Formula & Functional & Remark & Bulk static dielectric constant of the film material along the film normal & High-frequency relative permittivity ε_∞ of the film's bulk crystal along the interface normal \\
\hline
tetragonal TiAl(101) with a hexagonal BN(0001) overlayer & r2SCAN+rVV10 & this method missed its lab check & 3.34 & 2.77 \\